Computed values

Compound & Symmetry & Method & γ_s [J/m^2] & Work function Φ [eV] \\
\hline
monoclinic ZrTe3 & #11 & r2SCAN+rVV10, for its lowest face & 0.20 & 5.00 \\